Calculated properties

crystal & symmetry & theory & remark & result \\
\hline
rhombohedral Ag11Sb & R-3m & DFT (r2SCAN) & - & unit cell volume (hexagonal axes, 72 atoms) 1294 Å³ \\
rhombohedral LaCo4Al3 & R-3m & DFT-PBEsol & - & volume of the conventional unit cell (hexagonal axes) 338.6 Å³; number of atoms in the cell 24; volume per atom 14.11 Å³ \\
VAg6In & P4/mmm & r2SCAN+rVV10 & not the ground state & conventional cell volume (8 atoms) 139.3 Å³ \\
In3Pb2Se2 & R-3m & DFT-PBE & - & unit-cell volume (hexagonal axes, 21 atoms) 611.0 Å³ \\
tetragonal Ti2Ir3In & P4/mmm & DFT (r2SCAN) & - & unit cell volume 93.48 Å³; number of formula units Z 1; volume per atom 15.58 Å³ \\
monoclinic Hf2NiP & P2_1/m & DFT (r2SCAN) & - & conventional cell volume (Z = 2) 128.7 Å³ \\
tetragonal CuGa2AsS2 & I-4m2 & DFT (r2SCAN) & - & unit cell volume (Z = 2) 239.4 Å³ \\
cubic ordered AlSb0.75As0.25 & P-43m & DFT-PBEsol & - & unit cell volume (8 atoms) 226.0 Å³ \\
orthorhombic zirconium oxide & Pbcn & MACE-MPA-0 (machine-learned potential) & - & unit-cell volume (Z = 4) 155.9 Å³ \\
orthorhombic bismuth indate & Pnma & DFT-PBE & - & unit cell volume (Z = 4) 283.0 Å³ \\
orthorhombic LiCuIn2Te2Se2 & Fmm2 & DFT (r2SCAN) & - & cell volume V 906.6 Å³; number of atoms in the cell 32 \\
K2NaCr3H12 & Pmna & DFT (r2SCAN) & - & unit cell volume (Z = 2) 406.8 Å³ \\
orthorhombic Ta2VSi6 & C222 & PET-MAD-S 1.6 (machine-learned potential) & - & unit cell volume (Z = 2) 246.0 Å³ \\
MnTi5Te10 & P-1 & r2SCAN+rVV10 & - & unit cell volume (16 atoms) 421.0 Å³; volume per atom 26.31 Å³ \\
tetragonal Zr3Fe2Au & P4/mmm & DFT-PBEsol & - & volume of the unit cell (6 atoms) 99.50 Å³ \\
trigonal In2NSb & P3m1 & hybrid DFT (HSE06) & - & cell volume V (Z = 3) 271.8 Å³ \\